First-principles data

formula & space group & case & functional & remark & result \\
\hline
Ba$_4$Mg(CN$_2$)$_4$F$_2$ & P2$_1$/c & free carriers (electrons) & HSE06+SOC & - & maximum power factor divided by relaxation time at 300 K 7.3 ×10¹⁰ W/(m K² s); maximum power factor divided by relaxation time at 600 K 12 ×10¹⁰ W/(m K² s); maximum power factor divided by relaxation time at 900 K 14 ×10¹⁰ W/(m K² s) \\
YBi(PO$_4$)$_2$ & I$\bar{4}$m2 & hole-type charge carriers & HSE06+SOC & - & maximum power factor divided by relaxation time at 300 K 15 ×10¹⁰ W/(m K² s); maximum power factor divided by relaxation time at 600 K 32 ×10¹⁰ W/(m K² s); maximum power factor divided by relaxation time at 900 K 46 ×10¹⁰ W/(m K² s) \\
keutschite (AgCu$_2$AsS$_4$) & - & free carriers (electrons) & HSE06+SOC & - & maximum power factor divided by relaxation time at 300 K with a Seebeck coefficient magnitude of at least 100 μV/K 6.5 ×10¹⁰ W/(m K² s) \\
Al4SbAs3 & P-43m & holes & r2SCAN+SOC & The undoped crystal's own electrons and holes change the coefficient by 10 μV/K or more up to 10¹⁸ per cm³ at 900 K, and the second set's often at heavier doping and lower temperature too. Those values hang on the gap, and on giving electrons and holes the same relaxation time. r2SCAN usually makes a gap too narrow. HSE06 gives these bands a gap of 1.21 eV & maximum power factor divided by relaxation time at 300 K 7.8 ×10¹⁰ W/(m K² s); maximum power factor divided by relaxation time at 600 K 30 ×10¹⁰ W/(m K² s); maximum power factor divided by relaxation time at 900 K 62 ×10¹⁰ W/(m K² s) \\